First-principles data

compound & space group & functional & real permittivity ε′ at 633 nm & absorptive part ε$_2$ of the complex permittivity for 633 nm light \\
\hline
tetragonal ScTaFe$_2$ & P4/mmm, tetragonal & DFT-r2SCAN & 6.2 & 24 \\